DFT results

crystal & space group & method & Young's modulus calculated with HSE06 [GPa] & shear modulus (HSE06) [GPa] & bulk modulus B [GPa] \\
\hline
NiSO4 & Cmcm & DFT-HSE06 & 137 & 56 & 86.6 \\